Y2Ag2Cd [I4/mmm] / DFT (PBE) / magnetic moment: 0.00 μB per atom
Ca2Cu2Ga [Immm, No. 71] / r2SCAN meta-GGA / magnetic moment: 0.00 μB per atom
Ni5Be4B [C2/m, No. 12] / r2SCAN meta-GGA / magnetic moment: 0.00 μB per atom
LuVNi2Sb2 [I-42d, No. 122] / r2SCAN meta-GGA / magnetic moment: 0.33 μB per atom
KTlWO4 [P212121, No. 19] / r2SCAN+rVV10 / magnetic moment: 0.00 μB per atom
Nd2MgTiO6 [R-3] / r2SCAN meta-GGA (remark: 4f moments left out) / magnetic moment: 0.00 μB per atom
CdSb2O6 [P-31m, No. 162] / DFT (PBE) / magnetic moment: 0.00 μB per atom
Li2BaSi3 [P6/mmm] / r2SCAN meta-GGA / magnetic moment: 0.00 μB per atom
RhIrPt [Pnma, No. 62] / r2SCAN meta-GGA / magnetic moment: 0.00 μB per atom
LiMgHf2Sb2 [P-4m2] / DFT (PBE) / magnetic moment: 0.00 μB per atom
SrGa2Br5Cl [P212121, No. 19] / r2SCAN+rVV10 / magnetic moment: 0.00 μB per atom
LiRaCl3 [R-3c] / DFT (PBEsol) / magnetic moment: 0.00 μB per atom
lutetium thiophosphate (LuPS4) [P-1, No. 2] / r2SCAN+rVV10 / magnetic moment: 0.00 μB per atom
Na3MgMnO5 [Cm, No. 8] / r2SCAN meta-GGA / magnetic moment: 0.20 μB per atom
AuZnAl [F-43m, No. 216] / r2SCAN meta-GGA / magnetic moment: 0.00 μB per atom
La2Th2O7 [P-4m2, No. 115] / r2SCAN meta-GGA / magnetic moment: 0.00 μB per atom
BaHgO2 [P-6m2] / r2SCAN meta-GGA / magnetic moment: 0.00 μB per atom
TmAl3 [Pm-3m, No. 221] / r2SCAN meta-GGA (remark: 4f moments left out) / magnetic moment: 0.00 μB per atom
CsBeF3 [Pnma, No. 62] / HSE06 hybrid DFT / magnetic moment: 0.00 μB per atom
Sn5O2(PO4)2 [C2, No. 5] / r2SCAN meta-GGA / magnetic moment: 0.00 μB per atom
Pb2TiReO6 [Pmm2, No. 25] / r2SCAN+U / magnetic moment: 0.00 μB per atom
LiNbS2 [P63/mmc] / HSE06+D3 / magnetic moment: 0.00 μB per atom
STPP (Na5P3O10) [C2/c, No. 15] / r2SCAN meta-GGA / magnetic moment: 0.00 μB per atom
Zn4Te3S [P-43m] / r2SCAN+rVV10 / magnetic moment: 0.00 μB per atom
rubidium thiocyanate (RbSCN) [R3m, No. 160] / r2SCAN+rVV10 / magnetic moment: 0.00 μB per atom
ThIr3Si2 [Imma, No. 74] / r2SCAN meta-GGA / magnetic moment: 0.05 μB per atom
LuMgSn [I4/mmm] / r2SCAN+rVV10 / magnetic moment: 0.00 μB per atom
GdPb3 [Pm-3m, No. 221] / DFT (PBE) / magnetic moment: 0.00 μB per atom
V2O3F3 [P1, No. 1] / r2SCAN+U / magnetic moment: 0.00 μB per atom
ZrNi4B [P6/mmm, No. 191] / r2SCAN meta-GGA / magnetic moment: 0.00 μB per atom
Rb4BiSnI3 [P-3m1] / r2SCAN+rVV10 / magnetic moment: 0.00 μB per atom
LiPdAs [P63/mmc, No. 194] / r2SCAN meta-GGA / magnetic moment: 0.00 μB per atom